{"formula": "tetragonal Nb4W5", "sg": "#139", "xc": "r2SCAN", "volume of the unit cell [Å³]": 300.2, "number of atoms in the cell": 18}
{"formula": "monoclinic Ga6AsSb5", "sg": "#8", "xc": "r2SCAN", "volume of the unit cell [Å³]": 666.9, "number of atoms in the cell": 24}